DFT results

r2SCAN run on Y4Ni3Si (Pmm2) finished: E_hull = 30 meV/atom, cohesive energy Ec = 4.90 eV atom⁻¹, N(EF) = 0.69 per eV per atom, unrenormalised electronic heat capacity coefficient = 13.04 mJ/(mol K²), mass density = 5.60 g/cc
PBEsol+DMFT run on Ni5Ag3 (Cmmm) finished: Sommerfeld parameter γ = 129.20 mJ/(mol K²)
r2SCAN run on Pd₁₅Y₄Sb (P4/mmm) finished: E_hull = 7 meV/atom, cohesive energy Ec = 4.81 eV atom⁻¹, N(EF) = 0.24 per eV per atom, unrenormalised electronic heat capacity coefficient = 11.4 mJ/(mol K²), mass density = 10.15 g/cc, SOC-corrected formation energy = -0.779 eV atom⁻¹
r2SCAN run on Ga₅Zn₄Ag (C2/m) finished: E_hull = 93 meV/atom, cohesive energy Ec = 2.22 eV atom⁻¹, N(EF) = 0.30 per eV per atom, unrenormalised electronic heat capacity coefficient = 7.1 mJ/(mol K²), mass density = 7.13 g/cc
r2SCAN run on NiIn with Au on 4 of 12 Ni sites and Zn on 6 of 12 In sites finished: relative formation volume = 1.75 %, formation enthalpy = -0.196 eV/atom, E_hull (compound itself excluded from the hull) = 0.052 eV/atom
PBEsol+DMFT run on NiHfP (Pnma), (0 1 0) facet, 5.5 Å thin film finished: Sommerfeld parameter γ = 5.880 mJ/(mol K²)
r2SCAN run on Pt₄MgCa₂Sb₃ (P-4m2) finished: E_hull = 76 meV/atom, cohesive energy Ec = 4.48 eV atom⁻¹, N(EF) = 0.41 per eV per atom, unrenormalised electronic heat capacity coefficient = 9.7 mJ/(mol K²), mass density = 9.50 g/cc, SOC-corrected formation energy = -0.826 eV atom⁻¹
r2SCAN run on PdRh (P3m1) finished: E_hull = 59 meV/atom, cohesive energy Ec = 4.71 eV atom⁻¹, N(EF) = 1.57 per eV per atom, unrenormalised electronic heat capacity coefficient = 7.38 mJ/(mol K²), mass density = 12.13 g/cc
r2SCAN run on Co₂Sr₂Ge₂N (C2/m) finished: E_hull = 18 meV/atom, cohesive energy Ec = 4.17 eV atom⁻¹, N(EF) = 0.50 per eV per atom, unrenormalised electronic heat capacity coefficient = 8.26 mJ/(mol K²), mass density = 5.72 g/cc
PBEsol+DMFT run on CrB (P63/mmc) finished: Sommerfeld parameter γ = 4.138 mJ/(mol K²)
PBEsol+DMFT run on AlAg₂Ti (P4/mmm), (1 1 0) facet, 4.2 Å thin film finished: Sommerfeld parameter γ = 21.716 mJ/(mol K²)
r2SCAN run on AlCr₄GeC₂ (P-6m2) finished: E_hull = 12 meV/atom, N(EF) = 0.47 per eV per atom, unrenormalised electronic heat capacity coefficient = 8.88 mJ/(mol K²), mass density = 6.06 g/cc
r2SCAN+U, harmonic, at constant volume run on MgCu₂O₄ (I4₁/a), element: Mg finished: r2SCAN+U harmonic constant-volume heat capacity at 298 K = 129.5 J/(mol K)
PBEsol+DMFT run on InPd₄Gd (F-43m) finished: Sommerfeld parameter γ = 5.358 mJ/(mol K²)
r2SCAN run on Ga₄Pd₆Ca (P-6m2) finished: E_hull = 0.0 meV/atom, cohesive energy Ec = 4.22 eV atom⁻¹, N(EF) = 0.30 per eV per atom, unrenormalised electronic heat capacity coefficient = 7.7 mJ/(mol K²), mass density = 8.86 g/cc
r2SCAN run on CuCo₂Y₂ (Immm) finished: E_hull = 64 meV/atom, cohesive energy Ec = 4.43 eV atom⁻¹, N(EF) = 0.52 per eV per atom, unrenormalised electronic heat capacity coefficient = 6.10 mJ/(mol K²), mass density = 6.62 g/cc
r2SCAN+rVV10 run on PuCBr (C2/m) finished: E_hull = 0.0 meV/atom, cohesive energy Ec = 5.41 eV atom⁻¹, N(EF) = 0.15 per eV per atom, unrenormalised electronic heat capacity coefficient = 1.05 mJ/(mol K²), mass density = 8.57 g/cc, SOC-corrected formation energy = -1.114 eV atom⁻¹
r2SCAN, harmonic run on CuPN2 (I-42d), element: Cu finished: first phonon band gap edge ratio from r2SCAN (upper/lower, 1 when there is no gap) = 1.05, zero-point energy (r2SCAN) = 91.8 meV/atom, entropy of lattice vibrations at 298 K at the r2SCAN level = 64.0 J/(mol K), mean vibration frequency of copper atoms with the r²SCAN meta-GGA = 129 1/cm, Cu-sublattice mean force constant at the r2SCAN level = 73 N/m, one-dimensional root-mean-square displacement of copper at 0 K from r2SCAN = 0.047 Å
r2SCAN run on Ti2MoC2 (C2/m) finished: E_hull = 126 meV/atom, cohesive energy Ec = 6.70 eV atom⁻¹, N(EF) = 0.51 per eV per atom, unrenormalised electronic heat capacity coefficient = 6.05 mJ/(mol K²), mass density = 6.06 g/cc
r2SCAN run on Sc₄CO (Imma) finished: E_hull = 48 meV/atom, cohesive energy Ec = 5.81 eV atom⁻¹, N(EF) = 0.68 per eV per atom, unrenormalised electronic heat capacity coefficient = 9.66 mJ/(mol K²), mass density = 3.52 g/cc
PBEsol+DMFT run on HfTi2GaB (P4/mmm) finished: Sommerfeld parameter γ = 8.730 mJ/(mol K²)
r2SCAN run on PtPd₅V₂ (Pbam) finished: E_hull = 13 meV/atom, cohesive energy Ec = 4.77 eV atom⁻¹, N(EF) = 0.74 per eV per atom, unrenormalised electronic heat capacity coefficient = 13.92 mJ/(mol K²), mass density = 11.75 g/cc, SOC-corrected formation energy = -0.324 eV atom⁻¹
r2SCAN run on NaCl-type lanthanum monoselenide finished: SC gap = 0.080 meV, London magnetic penetration depth = 44 nm, superconducting coherence length = 1200 nm, phonon-enhanced Sommerfeld coefficient = 4.7 mJ/(K² mol of formula units), density of states at the Fermi level for both spins = 0.69 per eV per atom, unscreened plasma frequency = 5.5 eV [measured: Sommerfeld coefficient = 4.4 mJ/(mol K²) (NaCl type, separated from specific heat at medium temperatures)]
PBEsol+DMFT run on RhLaAsF (P4/nmm) finished: Sommerfeld parameter γ = 5.268 mJ/(mol K²)